Computed values

r2SCAN meta-GGA run on Ge₂Zn₂Zr in Cmcm finished: plasma energy ħω_p = 3.7 eV, Fermi velocity v_F (rms) = 0.54 ×10⁶ m/s, electronic density of states N(E_F) for both spin directions = 0.30 per eV per atom, λ = 0.42, electron–phonon transport coupling constant λ_tr = 0.42, phonon energy at 50% of the integrated transport EPC strength λ_tr = 18 meV
r2SCAN meta-GGA run on Hf₅Sb₃Zn in P6₃/mcm finished: plasma energy ħω_p = 2.7 eV, Fermi velocity v_F (rms) = 0.38 ×10⁶ m/s, ħω_ln = 12 meV, α²F(ω)/ω-weighted RMS phonon energy = 14 meV, λ⟨ω²⟩ = 66 meV², median phonon energy weighted by α²F(ω)/ω = 12 meV
r2SCAN meta-GGA run on Ca₂Cu in Pnma finished: plasma energy ħω_p = 3.5 eV, Fermi velocity v_F (rms) = 0.46 ×10⁶ m/s, ħω_ln = 11 meV, α²F(ω)/ω-weighted RMS phonon energy = 14 meV, λ⟨ω²⟩ = 35 meV², median phonon energy weighted by α²F(ω)/ω = 13 meV
r2SCAN meta-GGA run on Au₂Ho₂In in P4/mbm finished: plasma energy ħω_p = 4.1 eV, Fermi velocity v_F (rms) = 0.48 ×10⁶ m/s, electronic density of states N(E_F) for both spin directions = 0.63 per eV per atom, λ = 0.54, electron–phonon transport coupling constant λ_tr = 0.67, phonon energy at 50% of the integrated transport EPC strength λ_tr = 7.0 meV
DFT (PBEsol) run on Fe₄Ni₅ in I4/mmm finished: majority-spin plasma energy = 5.2 eV, majority-spin density of states at the Fermi level = 0.16 per eV per atom, λ (majority spin) = 0.076, transport EPC parameter in the majority spin channel = 0.07, ω_p for minority-spin electrons = 2.0 eV, Fermi-level DOS of minority-spin electrons = 0.92 per eV per atom
PBEsol + spin-orbit coupling run on IrLaP in I4₁md finished: plasma energy ħω_p = 2.9 eV, Fermi velocity v_F (rms) = 0.32 ×10⁶ m/s, electronic density of states N(E_F) for both spin directions = 0.62 per eV per atom, λ = 0.90, electron–phonon transport coupling constant λ_tr = 0.98, phonon energy at 50% of the integrated transport EPC strength λ_tr = 12 meV; vs lab value: electron–phonon coupling constant = 0.67
PBEsol + spin-orbit coupling run on Ca₂CuPt₃Si₄ in P4̄m2 finished: plasma energy ħω_p = 4.5 eV, Fermi velocity v_F (rms) = 0.59 ×10⁶ m/s, electronic density of states N(E_F) for both spin directions = 0.38 per eV per atom, λ = 0.52, electron–phonon transport coupling constant λ_tr = 0.55, phonon energy at 50% of the integrated transport EPC strength λ_tr = 10 meV
r2SCAN meta-GGA run on Ba₂NaO in Cmme finished: ħω_p,a = 2.4 eV, plasma energy ħω_p in the b direction = 2.7 eV, ω_p (E ∥ c) = 2.1 eV
r2SCAN meta-GGA run on Bi₂GaHf₆ in P6̄2m finished: ħω_p,a = 1.3 eV, ω_p (E ∥ c) = 2.6 eV
r2SCAN meta-GGA run on ThCu2Si2 in I4/mmm finished: plasma energy ħω_p = 3.7 eV, Fermi velocity v_F (rms) = 0.57 ×10⁶ m/s, ħω_ln = 16 meV, α²F(ω)/ω-weighted RMS phonon energy = 23 meV, λ⟨ω²⟩ = 160 meV², median phonon energy weighted by α²F(ω)/ω = 13 meV
PBEsol + spin-orbit coupling run on PtSb₂Zr₆ in P6̄2m finished: ħω_p,a = 1.9 eV, ω_p (E ∥ c) = 4.9 eV
PBEsol + spin-orbit coupling run on WCoP2 in P63/mmc finished: ħω_p,a = 4.1 eV, ω_p (E ∥ c) = 4.9 eV
PBEsol + spin-orbit coupling run on AuBa in Pnma finished: plasma energy ħω_p = 2.4 eV, Fermi velocity v_F (rms) = 0.35 ×10⁶ m/s, electronic density of states N(E_F) for both spin directions = 0.60 per eV per atom, λ = 0.30, electron–phonon transport coupling constant λ_tr = 0.30, phonon energy at 50% of the integrated transport EPC strength λ_tr = 6.9 meV